| formula | symmetry | theory | result |
|---|---|---|---|
| NiMgGa | Amm2, #38 | DFT-PBEsol | volume of the conventional unit cell (Z = 4) 193.4 Å³ |
| MoAl5 | R-3c, #167 | DFT-PBEsol | volume of the conventional unit cell (hexagonal axes, Z = 6) 546.4 Å³; volume per atom 15.18 Å³ |
| K2PdS2 | Cmc2_1, #36 | DFT-PBEsol | volume of the conventional unit cell (Z = 4) 486.5 Å³ |
| CoNiSi4 | R-3m, #166 | DFT-r2SCAN | volume of the conventional unit cell (hexagonal axes) 455.3 Å³; number of atoms in the cell 36 |
| WC-type hafnium monosulfide | - | MACE-MPA-0 (machine-learned potential) | volume of the conventional unit cell (2 atoms) 34.32 Å³ |
| ZnInAsTe | Pmn2_1, #31 | DFT-r2SCAN | volume of the conventional unit cell 228.4 Å³; number of atoms in the cell 8 |
| SrCaSi | F-43m | DFT-PBEsol | volume of the conventional unit cell (Z = 4) 392.6 Å³ |
| Ni18ZnGa11Al6 | Pm | DFT-r2SCAN | volume of the conventional unit cell (Z = 1) 426.2 Å³; volume per atom 11.84 Å³ |
| MnFeSi8 | Cmmm | DFT-PBEsol | volume of the conventional unit cell 282.4 Å³; number of atoms in the cell 20 |
| KIrS2 | P-3m1, #164 | Hartree-Fock+SOC | volume of the conventional unit cell 87.31 Å³; number of atoms in the cell 4; volume per atom 21.83 Å³ |
| CsMnVO4 | R-3m, #166 | r²SCAN+U | volume of the conventional unit cell (hexagonal axes, 42 atoms) 829.5 Å³ |
| orthorhombic arsenic(V) oxide | - | PET-MAD (a learned potential that was trained on r²SCAN), at its own relaxed structure and not DFT's | volume of the conventional unit cell 342.4 Å³; number of formula units Z 4 |
| Mn3Fe5 | R32, #155 | DFT-r2SCAN | volume of the conventional unit cell (hexagonal axes) 317.0 Å³; number of formula units Z 3; volume per atom 13.21 Å³ |
| Ca3RuO | Pm-3m | DFT-r2SCAN | volume of the conventional unit cell 102.7 Å³; number of atoms in the cell 5 |
| HfSnGe4Si2O16 | Cm, #8 | DFT-PBEsol | volume of the conventional unit cell 466.3 Å³; number of atoms in the cell 48; volume per atom 9.716 Å³ |
| Ni4Zn3Pb | P4/nmm | DFT-r2SCAN | volume of the conventional unit cell (Z = 2) 225.8 Å³ |